With HSE, we obtain for intermetallic Ti₃Mo₃PdAl (space group R3) a density of states within about 0.2 eV of the Fermi level of 0.660 states/eV per atom.

With r²SCAN, we obtain for intermetallic HfZn₃ (space group P6₃/mmc) a reflectance (450 nm) of 51 %, a reflectance (550 nm) of 54 %, a reflectance (633 nm) of 57 % and a reflectance (650 nm) of 57 %.

With r2SCAN with HSE06 band edges, we obtain for a V_N center in ordered In₀.₅Ga₀.₅N (space group I4̄2d) (remark: further charges may be stable) a zero phonon line (electron capture at charge +2) of 1.19 eV, a relaxation energy (electron capture at charge +2) of 0.52 eV, a mean phonon energy (electron capture at charge +2) of 32 meV, a lower bound on the Huang Rhys factor (electron capture at charge +2) of 16.0, a classical barrier to nonradiative capture (electron capture at charge +2) of 0.21 eV and an emission peak if radiative (electron capture at charge +2) of 0.67 eV.

With r2SCAN+U, we obtain for CaMn₂HfO₆ (calcium manganese hafnium oxide) (space group R3) a net spin moment (with spin-orbit coupling) of 8.00 μB per formula unit.

Calculations on LaRuSi₂ (lanthanum ruthenium silicide) (space group Cmcm) with GGA-PBEsol yield a lattice constant a of 4.272 Å, a lattice constant b of 16.88 Å, a lattice constant c of 4.143 Å, a density of 6.583 g/cm³ and a mean distance to the nearest neighbour of 2.572 Å.

With r2SCAN+rVV10, we obtain for a-Hf₃₃.₇Al₂.₉O₄₆.₂N₁₇.₁ (remark: a learned potential made the glass; this method failed its lab check; its conductivities tend to be low) a Allen-Feldman thermal conductivity (600 K) of 0.967 W/(m K).

With r²SCAN, we obtain for BaPtZn3 (space group Imma) a field gradient Vzz (Ba) of -3.38 ×10²¹ V/m², a field gradient's asymmetry (Ba) of 0.70, a quadrupole coupling size (Ba) of 19.3 MHz and a highest NQR line (Ba) of 10.4 MHz.

Calculations on C₄H₇KO₆ (space group Cc) with HSE yield a calculated band gap of 6.4 eV.

Calculations on LuCuO₂ (lutetium copper oxide) (space group P6₃/mmc) (at 600 K) with r²SCAN yield a lattice thermal conductivity within one 100 nm grain (a) of 5.1 W/(m K), a lattice thermal conductivity within one 100 nm grain (b) of 5.1 W/(m K) and a lattice thermal conductivity within one 100 nm grain (c) of 5.3 W/(m K).

With r²SCAN, we obtain for intermetallic TcAl₁₂ (space group Im3̄) a states at the Fermi level of 0.21 per eV per atom.

With GGA-PBEsol, we obtain for a neutral P-on-Ni antisite in Cs2NiP2S6 (space group P21/c) (44-atom cell) a calculated gap between filled and empty levels of 0.073 eV.

Calculations on intermetallic RhAgCu₄ (space group F4̄3m) with HISS (remark: without LO-TO splitting) yield a highest zone-center phonon frequency of 352 cm⁻¹.